Calculations on Ge2ON2 (Cmc21) (temperature: 300) with DFT-HSE06 yield a κL along c at 300 K (HSE06, phonon BTE) of 50.65 W/m-K and a ΔκL/κL from natural to isotopically pure composition (HSE06, 300 K) of 5.0 %. With r2SCAN+rVV10, we obtain for Pnma SrHfO3(001) on Imma MgB7(010) an ideal work of separation (W_sep) of 2.28 J m⁻², a closest atomic contact across the interface of 1.48 Å and an interface dipole barrier of -1.31 eV. Calculations on PbMnPaO6 (C2) with r2SCAN shifted to the HSE06 gap yield a long-wavelength refractive index of 2.20, an optical dielectric constant of 4.82, an optical constant n at 589 nm of 2.27, a birefringence Δn at long wavelengths of 0.144, a birefringence value (Δn) at λ = 589 nm of 0.154 and an Abbe's number of 21. Calculations on monoclinic Mo5Ni2 (C2/m) (at 3 GPa) with HISS yield a density of states within about 0.2 eV of the Fermi energy of 0.492 states/eV per atom. With DFT-r2SCAN, we obtain for orthorhombic Ru4Al3Ge (Pmmm) (remark: metallic, and in good metals electrons carry most of the heat) an electronic heat conductivity λe at 300 K by the Wiedemann–Franz–Lorenz law of 90 W/m-K, a K/G of 1.92, a longitudinal elastic wave velocity (vl) of 6.65 km s⁻¹, a vt of 3.69 km s⁻¹, an average acoustic velocity of 4.11 km s⁻¹, a Debye characteristic temperature of 516 K and a minimum lattice thermal conductivity κ_min of 1.4 W/m-K. With DFT-r2SCAN, we obtain for the (20-23) surface plane of hexagonal Rh3AlBi2 (P63/mcm) a WF of 4.2 eV. With DFT-HSE06, we obtain for zirconium hopping between interstitial positions in fluorite-type CaF2 (Fm-3m) (charge state +2, unpaired electrons: 2) (remark: r2SCAN's barrier changed by -0.58 eV from the smaller supercell to the larger, so it may not be converged in the cell's size; The lowest form's or the saddle's largest moves, in the smaller cell and then in HSE06, add up to over 0.8 Å, so HSE06's value is less sure) a 3D migration barrier of 3.18 eV. Calculations on Ca3Pm3TlGeN2 (R-3m) with r2SCAN+rVV10 yield a shear elastic modulus of 58.1 GPa and an E-modulus of 138 GPa.